{"formula": "alpha-VO(SO4)", "sg": "P4/n", "xc": "r²SCAN+U+rVV10", "K0 [GPa]": 62}
{"formula": "Au5CuBi4", "sg": "I4", "xc": "DFT (PBEsol)", "K0 [GPa]": 95}
{"formula": "Au2PdBa6", "sg": "Pnnm", "xc": "DFT (r2SCAN)", "K0 [GPa]": 17}
{"formula": "UTcC2", "sg": "Pnma", "xc": "DFT (r2SCAN)", "K0 [GPa]": 258}